{"formula": "orthorhombic MnCmSe₃", "sg": "Cmcm", "xc": "DFT-r2SCAN", "net moment [μB per formula unit]": 11, "magnetisation [T]": 1.13, "spin polarisation at Fermi level [%]": 100}
{"formula": "tetragonal KNaCmTaO₅", "sg": "P4/nmm", "xc": "DFT-r2SCAN", "net moment [μB per formula unit]": 0.00}